Computed values

r²SCAN gives Y5In6 [Immm, orthorhombic] an unscreened plasma frequency of 2.91 eV, a Fermi-surface rms average of vF of 3.77 ×10⁵ m/s, a ρ0λ product of 24.8 ×10⁻¹⁶ Ω m², a lowest Drude plasma frequency of 2.49 eV, a largest intraband plasma frequency of 3.32 eV and an electrical resistivity times electron mean free path (ρ·λ) for transport along the best axis of 19.2 ×10⁻¹⁶ Ω m². r²SCAN gives HfZr2Sn2 [P4/mbm, tetragonal] an unscreened plasma frequency of 3.09 eV, a Fermi-surface rms average of vF of 3.41 ×10⁵ m/s, a ρ0λ product of 18.1 ×10⁻¹⁶ Ω m², a lowest Drude plasma frequency of 2.74 eV, a largest intraband plasma frequency of 3.69 eV and an electrical resistivity times electron mean free path (ρ·λ) for transport along the best axis of 12.5 ×10⁻¹⁶ Ω m². r²SCAN predicts that FeIr [Pnma, orthorhombic] has an unscreened plasma frequency of 2.64 eV, a Fermi-surface rms average of vF of 2.12 ×10⁵ m/s, a ρ0λ product of 16.4 ×10⁻¹⁶ Ω m², a lowest Drude plasma frequency of 1.88 eV, a largest intraband plasma frequency of 3.22 eV and an electrical resistivity times electron mean free path (ρ·λ) for transport along the best axis of 11.8 ×10⁻¹⁶ Ω m². r²SCAN gives Mg4PdGa [I422, tetragonal] an unscreened plasma frequency of 5.70 eV, a Fermi-surface rms average of vF of 8.74 ×10⁵ m/s, a ρ0λ product of 14.0 ×10⁻¹⁶ Ω m², a lowest Drude plasma frequency of 5.44 eV, a largest intraband plasma frequency of 5.83 eV and an electrical resistivity times electron mean free path (ρ·λ) for transport along the best axis of 13.7 ×10⁻¹⁶ Ω m².